melt-quenched amorphous Ge–Te–S (6 at.% Ge, 44 at.% Te and 50 at.% S) by r²SCAN+rVV10 (remark: a learned potential made the glass) → vibrational entropy at 300 K 4.88 k_B per atom, zero-point energy 30.0 meV/atom
Sr₂Ti₂O₅ in Pbam, No. 55 by r²SCAN+U → energy above hull 71 meV/atom, states at Fermi level 0.011 per eV per atom, unenhanced Sommerfeld coefficient 0.18 mJ/(mol K²), density 4.89 g/cm³
PdNi₅ in P-62m, No. 189 by PBEsol+DMFT → electronic heat capacity coefficient γ 164.46 mJ/(mol K²)
Ti₃VCN₃ (11-20) surface in R3m, No. 160, 4.4 Å film by PBEsol+DMFT → electronic heat capacity coefficient γ 12.176 mJ/(mol K²)
CdInPS in R3m, No. 160 by r2SCAN → lowest optical phonon at the zone centre (negative if imaginary) 48.01 cm⁻¹, mean linear thermal expansion coefficient at 300 K 5.217 10⁻⁶/K, mean Grüneisen parameter at 300 K 0.684, heat capacity at constant pressure at 300 K 91.76 J/(mol K), entropy at 298.15 K 134.72 J/(mol K)
Ni₃Bi₂Se₂ in R-3m, No. 166 by r2SCAN → energy above hull 80 meV/atom, cohesive energy 3.52 eV/atom, states at Fermi level 0.44 per eV per atom, unenhanced Sommerfeld coefficient 7.21 mJ/(mol K²), density 9.39 g/cm³, formation energy with spin-orbit coupling -0.122 eV/atom; vs expt.: Ni3Bi2Se2 (Bi2Ni3S2 type (parkerite), C2/m): density 9.21 g/cm³ (single crystal, X-ray density, X-ray diffraction)
LaEu₄O₅ in I4/mmm, No. 139 by r2SCAN → energy above hull 10 meV/atom, cohesive energy 5.72 eV/atom, states at Fermi level 0.30 per eV per atom, unenhanced Sommerfeld coefficient 7.1 mJ/(mol K²), density 8.44 g/cm³
Cr₂Te₃ in P-31c, No. 163 by r2SCAN → energy above hull 0.0 meV/atom, cohesive energy 3.22 eV/atom, states at Fermi level 0.23 per eV per atom, unenhanced Sommerfeld coefficient 2.70 mJ/(mol K²), density 6.28 g/cm³, formation energy with spin-orbit coupling -0.456 eV/atom; vs expt.: density 7 g/cm³